Computed values

Crystal  Space group  Case  Theory  Basal-plane ρλ [10⁻¹⁶ Ω m²]  ρλ along the c-axis [10⁻¹⁶ Ω m²]
rhombohedral PdCu  R-3m, No. 166  in the unit cell of PdAg  LDA  7.920  12.70